Computed values

| crystal | method | hole density-of-states effective mass (HSE06) [m_0] |
|---|---|---|
| γ-Mg2GeO4 | HSE06 with spin-orbit coupling where it matters, at 300 K | 5.45 |